Computed values

[HSE06] Rh2O3(II)-type Al2O3, substitutional C impurity at the O site, Wyckoff 8d, x = 0.15, y = 0.39, z = 0.4: (1−/2−) CTL above the VBM = 5.05 eV, (1−/2−) CTL below the CBM = 2.44 eV